Simulation summary

With r²SCAN+U, we obtain for cubic CoO6Ra2Re [Fm-3m, no. 225] a cell volume V (40 atoms) of 554.8 Å³ and a volume per atom of 13.87 Å³.

With DFT-r2SCAN, we obtain for monoclinic As3GeRh4 [Pm, no. 6] a unit cell volume of 123.5 Å³ and a number of formula units Z of 1.

Calculations on trigonal Ag2GeH8Zn [P3m1, no. 156] with PET-MAD-S 1.6 (machine-learned potential) yield a conventional cell volume (12 atoms) of 163.7 Å³ and a volume per atom of 13.64 Å³.

Calculations on hexagonal CW with DFT-PBE yield a unit-cell volume of 20.99 Å³ and a number of formula units Z of 1.